Q: What does HSE06 give for NaRb2AsBr2Cl4 (space group I4/mmm)?
A: The volume of the conventional unit cell is 607.4 Å³ and the number of atoms in the cell is 20.

Task: estimate the r2SCAN result for FeTa4Si (space group P4/mcc).
Answer: volume of the conventional unit cell (12 atoms) 191.8 Å³

Task: estimate the PBEsol result for W3HfC2As2 (space group P3m1).
Answer: unit cell volume 109.9 Å³ and number of atoms in the cell 8

Task: estimate the r2SCAN result for Cd4AlGa3As4S4 (space group R3m).
Answer: volume of the unit cell (hexagonal axes, 48 atoms) 1147 Å³

Q: What does SevenNet-0 (machine-learned potential) give for PtMgBaGe2 (space group I-4m2)?
A: The conventional cell volume (Z = 2) is 223.3 Å³ and the volume per atom is 22.33 Å³.

Task: estimate the r2SCAN+rVV10 result for S4O4 (space group Immm).
Answer: cell volume 303.8 Å³ and number of atoms in the cell 16

Q: What does MACE-MPA-0 (machine-learned potential) give for SnNi3 (space group Pmmn)?
A: The unit-cell volume (8 atoms) is 103.5 Å³ and the volume per atom is 12.93 Å³.

Task: estimate the PET-OMAD-S (machine-learned potential) result for tetragonal BaTiO3 (space group P4mm).
Answer: cell volume (Z = 1) 63.70 Å³ and volume per atom 12.74 Å³

Q: What does HSE06 give for Zn3BeS4 (space group Fmm2)?
A: The unit cell volume is 586.7 Å³ and the number of atoms in the cell is 32.

Q: What does r2SCAN give for HfGeO4 (space group I41/a)?
A: The unit cell volume (24 atoms) is 247.9 Å³ and the volume per atom is 10.33 Å³.

Task: estimate the r2SCAN+rVV10 result for chalcopyrite SnBeAs2.
Answer: conventional cell volume (Z = 4) 352.6 Å³

Q: What does r2SCAN give for platinum monoboride (space group P-3m1)?
A: The cell volume (4 atoms) is 46.46 Å³.